DFT results

We ran r2SCAN+U on Ba2CrZrO6 [I4/mmm, tetragonal] and found that its mean Bader charge (Ba) is 1.57 e, its mean Bader charge (Cr) is 2.10 e, its mean Bader charge (Zr) is 2.59 e and its mean Bader charge (O) is -1.31 e.

When LaCuSe2 [P2_1/c, monoclinic] is calculated with r2SCAN+rVV10, the mean Bader charge (La) is 1.82 e, the mean Bader charge (Cu) is 0.36 e and the mean Bader charge (Se) is -1.09 e.

We ran DFT (r2SCAN) on AgZn2WO6 [C2/m, monoclinic] and found that its mean Bader charge (Ag) is 1.02 e, its mean Bader charge (Zn) is 1.39 e, its mean Bader charge (W) is 3.15 e and its mean Bader charge (O) is -1.16 e.

When Ba2In2SnBi4 [C2/m] is calculated with r2SCAN+rVV10, the mean Bader charge (Ba) is 1.26 e, the mean Bader charge (In) is 0.12 e, the mean Bader charge (Sn) is 0.09 e and the mean Bader charge (Bi) is -0.71 e.

We ran r2SCAN+rVV10 on (H3O)(HF)F [P2_1/c, monoclinic] and found that its mean Bader charge (O) is -1.26 e, its mean Bader charge (H) is 0.71 e and its mean Bader charge (F) is -0.78 e.

We ran DFT (r2SCAN) on BaSi(PO4)2 [C2/m, monoclinic] and found that its mean Bader charge (Ba) is 1.71 e, its mean Bader charge (Si) is 3.39 e, its mean Bader charge (P) is 3.91 e and its mean Bader charge (O) is -1.61 e.

When SrAg3Cd2 [P6/mmm, hexagonal] is calculated with DFT (r2SCAN), the mean Bader charge (Sr) is 1.40 e, the mean Bader charge (Ag) is -0.39 e and the mean Bader charge (Cd) is -0.11 e.

We ran DFT (r2SCAN) on GdIrIn [P-62m, hexagonal] and found that its mean Bader charge (Gd) is 1.55 e, its mean Bader charge (Ir) is -1.74 e and its mean Bader charge (In) is 0.19 e.